{"formula": "ScWN3", "sg": "P21/m", "xc": "PBEsol", "remark": "doubtful", "εs": 23.3}
{"formula": "ordered Ga0.5Al0.5Sb0.8As0.2", "sg": "P2, monoclinic", "xc": "r²SCANh", "εs": 12.6}
{"formula": "alpha-SnSe", "expt.": "static permittivity = 45 (orthorhombic, distorted NaCl)", "xc": "PBE0", "εs": 25.6}
{"formula": "K5AuP2", "sg": "P63/mmc", "xc": "r²SCAN and r²SCAN+rVV10", "remark": "has imaginary modes", "εs": 11.5}
{"formula": "Sr3Mo2N6", "sg": "Imm2", "xc": "r2SCAN", "εs": 16.3}
{"formula": "YAg3S3", "sg": "R-3, rhombohedral", "xc": "r2SCAN", "εs": 24.1}
{"formula": "ordered Cs0.5Na0.5MgAs", "sg": "P4mm, tetragonal", "xc": "r2SCAN", "remark": "doubtful", "εs": 11.9}
{"formula": "La3LuO6", "sg": "P3m1, trigonal", "case": "uniaxial [0001] strain of +3.6%", "xc": "PBEsol", "εs": 26.2}